According to SevenNet-l3i5 (machine-learned potential), CoMn (P-6m2, hexagonal) has a conventional cell volume of 20.68 Å³, a number of atoms in the cell of 2 and a volume per atom of 10.34 Å³.
According to r²SCAN, Ni2Cd3Si (Fd-3m, cubic) has a unit cell volume (Z = 16) of 1450 Å³ and a volume per atom of 15.10 Å³.
At the rev-vdW-DF2 level, WReS2Se2 (P-6m2) shows a unit cell volume of 116.8 Å³ and a number of atoms in the cell of 6.
According to GGA-PBEsol, TaNbCN (P3m1, trigonal) has a volume of the unit cell of 42.64 Å³, a number of formula units Z of 1 and a volume per atom of 10.66 Å³.
According to rev-vdW-DF2, Ba4O3 (R-3m) has a cell volume (hexagonal axes, Z = 3) of 539.9 Å³ and a volume per atom of 25.71 Å³.
At the MACE-MPA-0 (machine-learned potential) level, Ni2InSb (P21) shows a volume of the conventional unit cell of 134.4 Å³, a number of formula units Z of 2 and a volume per atom of 16.80 Å³.
At the GGA-PBE level, Na4SiGeO6 (Cm, monoclinic) shows a cell volume V (24 atoms) of 332.7 Å³.
At the HSE level, BaGa2P2O7 (R32, rhombohedral) (remark: doubtful: the cell's symmetry or starting geometry may have kept it from a lower structure) shows a cell volume V (hexagonal axes) of 612.7 Å³, a number of atoms in the cell of 36 and a volume per atom of 17.02 Å³.
At the r²SCAN level, Rb2GeClBr3 (Immm, orthorhombic) shows a unit-cell volume of 490.1 Å³ and a number of formula units Z of 2.
According to r²SCAN+rVV10, C14H14N4O7 (P21) has a unit-cell volume of 737.9 Å³ and a number of formula units Z of 2.
At the r²SCAN+D3(BJ) level, VSnS2Se2 (P-3m1, trigonal) shows a unit cell volume (6 atoms) of 131.1 Å³.
According to r²SCAN+rVV10, C6H7Br2N (P21/c, monoclinic) has a unit cell volume of 762.9 Å³ and a number of formula units Z of 4.
According to GGA-PBEsol, HfNiP (P-6m2, hexagonal) has a unit cell volume of 42.31 Å³ and a number of formula units Z of 1.
At the EAM (force field) level, Pt3Cu (Cmmm, orthorhombic) shows a volume of the unit cell (8 atoms) of 111.4 Å³.
At the AM05 level, YScAl2O6 (R32, rhombohedral) shows a unit cell volume (hexagonal axes, Z = 3) of 294.4 Å³.
At the r²SCAN+D4 level, BiTeBr (P3m1, trigonal) shows a conventional cell volume of 106.8 Å³ and a number of atoms in the cell of 3.
According to r²SCAN+U, Ti3OsReO10 (P-421m) has a volume of the unit cell (30 atoms) of 321.0 Å³.
At the r²SCAN level, CaCo2Ga2 (Fddd, orthorhombic) shows a conventional cell volume (Z = 8) of 679.0 Å³.
According to GGA-PBE, Ti3VO6 (R3, rhombohedral) has a volume of the unit cell (hexagonal axes) of 314.0 Å³ and a number of formula units Z of 3.
According to PET-OMAD-S (machine-learned potential), Ge5C7 (Cm, monoclinic) has a unit cell volume of 295.9 Å³ and a number of formula units Z of 2.
According to r²SCAN, Zr3NbO8 (Pmm2) has a unit cell volume of 133.7 Å³, a number of formula units Z of 1 and a volume per atom of 11.14 Å³.
At the r²SCAN+rVV10 level, C11H13ON4Cl (P1, triclinic) shows a conventional cell volume of 275.4 Å³ and a number of formula units Z of 1.
At the GGA-PBEsol level, Mg2CdBi2 (P3m1, trigonal) shows a cell volume of 138.6 Å³, a number of formula units Z of 1 and a volume per atom of 27.71 Å³.
According to r²SCAN, CaP (P63/mmc, hexagonal) has a volume of the conventional unit cell (8 atoms) of 193.1 Å³.